DFT results

When trigonal PdAgCsBr6 (P312) is calculated with r2SCAN with spin–orbit coupling, the r2SCAN-calculated gap including spin-orbit effects is 0.54 eV.
We ran r2SCAN with spin–orbit coupling on monoclinic V4SnO12 (C2) and found that its r2SCAN-calculated gap including spin-orbit effects is 3.05 eV.